Simulation summary

Ca₃HfN₆Zr₂ (C2/m, #12), Pr replacing Ca, site 2a at 0 0 0, in the growth that favours it most / r²SCAN with HSE06 band edges (remark: further charges may be stable) / formation energy at the VBM for charge state +1: -1.47 eV